Computed values

When skippenite (Bi2TeSe2) in R-3m is calculated with r2SCAN+rVV10, the exfoliation energy is 19.0 meV/Å².

When C12H10N2O4SZn in C2/c is calculated with r2SCAN+rVV10, the electron mass (at 18° from [10−1]) is 3.5 m_e and the electron mass (at 34° from the normal to the bc plane) is 16 m_e.

When Rh2In9 in P2_1/c is calculated with DFT-r2SCAN, the resistivity times mean free path along worst axis is 37.5 ×10⁻¹⁶ Ω m².

We ran DFT-r2SCAN on K3PdH5 in P4/mbm and found that its rms displacement at 298 K (K, c) is 0.171 Å, its rms displacement at 298 K (K, perpendicular to c) is 0.172 Å, its rms displacement at 298 K (Pd, c) is 0.126 Å, its rms displacement at 298 K (Pd, perpendicular to c) is 0.136 Å, its rms displacement at 298 K (H, c) is 0.207 Å and its rms displacement at 298 K (H, perpendicular to c) is 0.238 Å.

When Cs3LaI6 in P4_2/m is calculated with r2SCAN+rVV10, the highest phonon frequency is 156 cm-1, the highest longitudinal phonon frequency at gamma is 156 cm-1, the mean phonon frequency is 61 cm-1, the Debye temperature of the mean phonon frequency is 117 K, the widest phonon gap is 17 cm-1 and the zero point energy is 11.4 meV/atom.

When chalcopyrite MgSnP2 (wavelength: 470, thickness: 500, diameter: 20, bias: 1.2, gap: HSE06, bands: semilocal, hole mobility: 50) is calculated with HSE06, with r2SCAN's spin-orbit correction (remark: with an input set by hand), the calculated band gap in the photodiode is 2.09 eV.

We ran DFT-r2SCAN on La2CS in R-3m and found that its states at the Fermi level is 0.074 per eV per atom.

When Fe3RhAs8 in P2/m is calculated with DFT-r2SCAN, the states at the Fermi level is 0.21 per eV per atom.